According to DFT-r2SCAN, Mo$_{2}$O$_{3}$ in C2/m, #12 has a formation energy of -1.77 eV per atom. According to DFT-r2SCAN, Sc$_{2}$ZnGa$_{9}$ in P4/mmm, #123 has a colour CIELAB (L*) of 91, a colour CIELAB (a*) of 0.00, a colour CIELAB (b*) of 1 and a colour CIELAB (C*) of 1. At the DFT-r2SCAN level, CsSnTe$_{2}$S in P1, #1 shows a mean electronic relative permittivity of 6.762 and a long-wavelength refractive index (mean over directions) of 2.600. At the DFT-HSE06 level, Hf$_{2}$Si in I4/mcm, #140 (-1.2% biaxial strain in the (001) plane) shows a lowest optical phonon at the zone centre (negative if imaginary) of 103.9 cm⁻¹. According to r2SCAN+rVV10, C8H10N14O4 in P-1 has an electrons per atom (filled shells, N 2p) of 3.2 and a band centre from the valence band top (filled shells, N 2p) of -4.79 eV. At the DFT-r2SCAN level, LaNi3Cu2 in Cmmm shows a plasma frequency of 3.86 eV, a rms Fermi velocity of 4.12 ×10⁵ m/s, a resistivity times mean free path of 14.4 ×10⁻¹⁶ Ω m², a lowest plasma frequency of 3.44 eV, a highest plasma frequency of 4.45 eV and a resistivity times mean free path along best axis of 11.2 ×10⁻¹⁶ Ω m². At the DFT-r2SCAN level, ScTa$_{2}$C$_{3}$ in Immm, #71 shows a width of the hyperbolic range of photon energy of 0.00 eV, a chroma C* of 6, a lightness L* of 65, a redness a* of -4, a yellowness b* of -4 and a least plasma energy over polarisations of 4.73 eV. According to DFT-HSE06, C$_{20}$H$_{13}$BrO$_{2}$S in P$\bar{1}$, #2 has a computed band gap of 3.35 eV. According to DFT-HSE06, TlIrTeO6 in Imma has a sizes of the largest moments within atomic spheres (Ir) of 0.80 μB. According to r2SCAN+U+rVV10, LiTl$_{2}$MoCl$_{6}$ in R$\bar{3}$m, #166 has a mean Bader basin volume (Li) of 3.4 Å³, a mean Bader basin volume (Tl) of 30.8 Å³, a mean Bader basin volume (Mo) of 13.5 Å³ and a mean Bader basin volume (Cl) of 27.7 Å³. At the DFT-HSE06 level, BaLa$_{2}$NiO$_{5}$ in Immm, #71 shows a sizes of the largest moments within atomic spheres (Ni) of 1.65 μB. According to r2SCAN+rVV10, rhombohedral SrNiF$_{6}$(11$\bar{2}$0) with a trigonal PtSe$_{2}$(0001) overlayer (remark: this method failed a lab check: work of separation) has a work of separation of 0.415 J/m². According to r2SCAN+rVV10, Rb$_{3}$Y$_{2}$TiTe$_{6}$ in C2/m, #12 has a field gradient Vzz (Y) of 0.53 ×10²¹ V/m², a field gradient's asymmetry (Y) of 0.31, a field gradient Vzz (Ti) of -7.70 ×10²¹ V/m², a field gradient's asymmetry (Ti) of 0.56, a quadrupole coupling size (Ti) of 46.0 MHz and a highest NQR line (Ti) of 9.54 MHz. At the r2SCAN+rVV10 level, Ba2AgZrSe5 in Cmc21 shows a mean Bader basin volume (Ag) of 21.8 Å³, a mean Bader basin volume (Ba) of 26.3 Å³, a mean Bader basin volume (Zr) of 14.0 Å³ and a mean Bader basin volume (Se) of 32.4 Å³. According to r2SCAN shifted to the HSE06 gap, Bi2CuO6Sb in P2_1/c has an onset of direct absorption at 1 per μm of 2.99 eV, a computed onset above band gap of 0.11 eV, an onset of direct absorption at 10 per μm of 3.26 eV, a direct absorption at 589 nm of 0.00 per μm and an efficiency of an ideal solar cell 0.5 μm thick by direct absorption of 4.5 %. At the DFT-r2SCAN level, Y$_{4}$IrCu$_{3}$ in Pmm2, #25 shows an elastic constant (C11) of 100 GPa, an elastic constant (C12) of 66.7 GPa, an elastic constant (C13) of 62.2 GPa, an elastic constant (C22) of 114 GPa, an elastic constant (C23) of 71.8 GPa and an elastic constant (C33) of 108 GPa. At the DFT-r2SCAN level, CoRuSi in P4/nmm, #129 shows an absorption of a small sphere in water (400 to 700 nm) of 14 μm²/μm³ and an absorption of a small sphere in water (700 to 1350 nm) of 5.0 μm²/μm³. According to DFT-r2SCAN, Ba$_{2}$HfO$_{4}$ in I4/mmm, #139 (on the lattice of Ba2GeO4) has a lowest optical phonon at the zone centre (negative if imaginary) of 112.0 cm⁻¹, a mean electronic relative permittivity of 4.208, a long-wavelength refractive index (mean over directions) of 2.051 and a birefringence (extraordinary less ordinary index) of 0.037. At the DFT-r2SCAN level, In$_{3}$AlP$_{2}$As$_{2}$ in C2, #5 shows a volume of 25.6 Å³ per atom. At the DFT-r2SCAN level, IrCuZn$_{3}$ in C2/m, #12 shows a field gradient Vzz (Cu) of 1.66 ×10²¹ V/m², a field gradient's asymmetry (Cu) of 0.35, a quadrupole coupling size (Cu) of 8.85 MHz and a highest NQR line (Cu) of 4.51 MHz. At the DFT-r2SCAN level, the C–C complex (CN–CN) in beta-Si$_{3}$N$_{4}$ in P6$_{3}$/m, #176 shows a binding energy (positive if they attract) (C_N(0) + C_N(0) → C_N–C_N(0)) of 1.83 eV and a binding energy (positive if they attract) (C_N(-1) + C_N(-1) → C_N–C_N(-2)) of -0.51 eV. At the DFT-r2SCAN level, Cu$_{5}$Au in Cmmm, #65 shows a computed band gap of 0.00 eV. According to DFT-r2SCAN, Hf2TiNi2Pd2As4 in Pm has a states at Fermi level with spin-orbit coupling of 0.12 per eV per atom. At the DFT-HSE06 level, Ca2IrNi3P4 in P-4m2 (at 16 GPa) shows a computed band gap of 0.00 eV.